According to PET-OMat-S (machine-learned potential), PbBi [Fm-3m] has a volume of the unit cell (8 atoms) of 276.1 Å³.
At the PBE+D3(BJ) level, WReS4 [P-3m1] shows a unit-cell volume of 205.0 Å³ and a number of formula units Z of 2.
At the DFT-r2SCAN level, WGe [P2$_{1}$3, cubic] shows a unit cell volume (8 atoms) of 122.8 Å³ and a volume per atom of 15.35 Å³.
At the DFT-r2SCAN level, LiHoS$_{2}$ [R-3m, rhombohedral] shows a unit-cell volume (hexagonal axes) of 241.3 Å³ and a number of atoms in the cell of 12.
At the DFT-r2SCAN level, Th2Te3Se3 [Pm] shows a conventional cell volume of 265.3 Å³ and a number of atoms in the cell of 8.
According to DFT-PBEsol, La2H2Te2SeS [Pm] has a cell volume (8 atoms) of 204.7 Å³.
According to PET-MAD-S 1.6 (machine-learned potential), Sc5PAs4 [Immm] has a unit cell volume (20 atoms) of 405.2 Å³.
At the DFT-PBE level, HfTiSe$_{4}$ [Pm, monoclinic] shows a cell volume V of 133.7 Å³ and a number of formula units Z of 1.
According to PET-OMat-S (machine-learned potential), Nb$_{6}$BiSb [Pm-3, cubic] has a conventional cell volume of 153.8 Å³ and a number of formula units Z of 1.
At the DFT-PBEsol level, NbW4PtAl2 [Pm] shows a conventional cell volume (8 atoms) of 123.9 Å³.
According to DFT-r2SCAN, Rb$_{4}$PtAs$_{2}$ [R-3m, rhombohedral] has a unit-cell volume (hexagonal axes) of 842.0 Å³ and a number of formula units Z of 3.
According to rev-vdW-DF2, TaPd$_{2}$Cu [I4/mmm, tetragonal] has a cell volume of 116.8 Å³ and a number of atoms in the cell of 8.